Computed values

When antiperovskite InLa$_{3}$O (100) is calculated with DFT (r2SCAN) (remark: on the La2O side of (100), next to In and La), the E$_{a}$(N$_{2}$* dissociation, r2SCAN) is 1.18 eV and the r2SCAN transition-state energy for N$_{2}$ dissociation is -1.490 eV.
We ran DFT (r2SCAN) on ZrPa$_{2}$N$_{3}$ (011) [No. 71] (remark: on (011), next to Pa and Zr) and found that its E$_{a}$(N$_{2}$* dissociation, r2SCAN) is 0.82 eV, its energy of dissociatively adsorbed N$_{2}$ with adjacent fragments, using the r²SCAN functional is -5.37 eV and its r2SCAN transition-state energy for N$_{2}$ dissociation is -2.910 eV.